Calculated properties

* a-Mg<sub>0.6</sub>Al<sub>0.4</sub>O<sub>0.87</sub>N<sub>0.22</sub>/4H-SiC: r2SCAN with hybrid band edges (remark: a learned potential made the glass) valence band offset (semiconductor relative to the insulator) 1.516 eV
* a-SiO<sub>2</sub> covered by FeRe: r2SCAN with HSE06 band edges (remark: a learned potential made the glass; doubtful) Schottky barrier Φ<sub>p</sub> 5.15 eV